kesterite Cu₂BeSnSe₄, n-type carriers | r2SCAN+SOC (remark: The undoped crystal's own electrons and holes change the coefficient by 10 μV/K or more up to 10¹⁸ per cm³ at 600 K and up to 10¹⁹ at 900 K, and the second set's often at heavier doping and lower temperature too. Those values hang on the gap, and on giving electrons and holes the same relaxation time. r2SCAN usually makes a gap too narrow. HSE06 gives these bands a gap of 1.12 eV) | (S²σ/τ)_max at T = 300 K: 4.9 ×10¹⁰ W/(m K² s) | (S²σ/τ)_max at T = 600 K: 14 ×10¹⁰ W/(m K² s) | (S²σ/τ)_max at T = 900 K: 25 ×10¹⁰ W/(m K² s)
FeAuI4 (I-4) | r2SCAN+U+rVV10 | ΔE to next VB (same spin): 0.00 eV
BaSrTi2N4 (P4mm), holes | HSE06+SOC | thermopower at 600 K for a doping level of 1e+18 cm⁻³: 753 uV/K | thermopower at 600 K for a doping level of 1e+19 cm⁻³: 555 uV/K | thermopower at 600 K for a doping level of 1e+20 cm⁻³: 358 uV/K | thermopower at 600 K for a doping level of 1e+21 cm⁻³: 174 uV/K
ScSn (Pnma) | r2SCAN | Fermi-level DOS including spin-orbit effects: 0.50 per eV per atom
Hf4TiMo (Amm2), at 8 GPa | PBEsol | volume per atom: 18.5 Å3/atom
Mg₃₀MnCrO₃₂ (P4/mmm) | r2SCAN+U | depth of the other spin channel's band edge below the valence band maximum: 3.86 eV | E_CBM(opposite spin) − E_CBM: 0.16 eV
ordered In₀.₁₂₅Ga₀.₈₇₅N (Cm), substitutional vanadium impurity at the gallium site, Wyckoff position 4b at (0.25, 0.25, 0.5) | r2SCAN with HSE06 band edges (remark: further charges may be stable) | (2+/1+) CTL above the VBM: 1.31 eV | (2+/1+) CTL below the CBM: 1.38 eV | (1+/0) CTL above the VBM: 2.11 eV | (1+/0) CTL below the CBM: 0.58 eV
ScCoNi (Imma) | r2SCAN+SOC | upper limit of the energy product: 19 kJ/m³ | magnetic polarization J (spin only): 0.31 T
SrCa₂PdN (P4/mmm) | r2SCAN | ε′(633 nm): 8.1 | imaginary part of the dielectric function at 633 nm: 9.8
Cm ScAl₃N₄(010) [wurtzite (11-20)] with a Cmcm ScSi(111) overlayer | r2SCAN+rVV10 with HSE06 band edges (remark: this method failed a lab check: a barrier's change between two metals on one substrate) | n-type barrier height: 2.07 eV | p-type barrier height: 2.97 eV
NbGe₂ (Fddd) | r2SCAN | E_f: -0.29 eV per atom [measured: NbGe2 (P6222): formation enthalpy -20.8 kcal/mol (298 K)]
Nb3S4 (P63/m), S migration by the vacancy mechanism, path: the easiest that leads in all three directions | r2SCAN on a learned potential's paths | 3D migration barrier: 3.14 eV
K₂NaNpCl₆ (P2₁/c) | r2SCAN+U | first-neighbor distance r(Np–Cl): 2.75 Å | first-neighbor distance r(Na–Cl): 2.79 Å | first-neighbor distance r(K–Cl): 3.13 Å
TlLa₂CuSe₄ (Cmcm) | r2SCAN+rVV10 | EFG tensor eigenvalue V_zz for Cu: -1.53 ×10²¹ V/m² | η_Q(Cu): 1 | modulus of the copper nuclear quadrupole coupling e²Qq/h: 8.16 MHz | highest-frequency Cu NQR line: 4.71 MHz
Cu₂F₅ (P-1) | r2SCAN | K/μ: 1.77 | longitudinal wave velocity: 4.43 km/s | S-wave velocity V_S: 2.51 km/s | average speed of sound: 2.80 km/s | Debye temperature θ_D: 366 K | minimum lattice thermal conductivity κ_min: 1.0 W m-1 K-1
ScFeZn (Imma) | r2SCAN | E_f: -0.20 eV per atom
ZnGeF4 (P-1) | r2SCAN+rVV10 shifted to the HSE06 gap | direct absorption edge (α = 1 μm⁻¹): 5.65 eV | theoretical absorption edge offset above E_g: 0.36 eV | direct absorption edge (α = 10 μm⁻¹): 5.96 eV | linear absorption coefficient (direct transitions, 589 nm): 0.00 per μm | theoretical maximum power conversion efficiency of a 0.5 μm thick solar cell from direct absorption: 0.0 %
TlAgMn₂Br₈ (P-3) | r2SCAN+U+rVV10 | g(E_F): 0.17 per eV per atom
HfZrTiSnS₈ (P2/m) | r2SCAN+D3(BJ) | optical absorption threshold at 10 per micron: 1.735 eV | reflectance (589 nm): 35.71 % | real refractive index (589 nm): 3.687 | optical constant k at λ = 589 nm: 0.987 | real refractive index (193 nm): 2.465 | optical constant k at λ = 193 nm: 1.992
iseite (Mn₂Mo₃O₈) | Boltzmann equation in r2SCAN | fractional contribution of intermode tunnelling to κ_ph at T = 300 K from the phonon Boltzmann equation in r2SCAN: 2.94 % | mean relative phonon linewidth at 300 K (BTE, r2SCAN): 1.24 %
CaFeInO4 (Cmcm) | r2SCAN+SOC | MAE/V: 0.25 MJ/m³ | E_MAE: 0.16 meV per magnetic atom
AgGaS₂(110) slab (Pna2₁) | r2SCAN | surface formation energy: 0.46 J/m2
Lu3Pt4 (R-3) | r2SCAN+rVV10 | E_f: -1.31 eV per atom
PbReO₄Cl (Pmn2₁) | r2SCAN | centre wavenumber of the strongest Raman band: 1005 cm^-1 | area percentage of the strongest Raman peak: 20 | differential Raman cross section per unit volume of the strongest line: 400 ×10⁻⁹ per cm per sr | differential Raman cross section per unit volume summed over all lines: 2000 ×10⁻⁹ per cm per sr | average electronic contribution to the dielectric constant: 4.10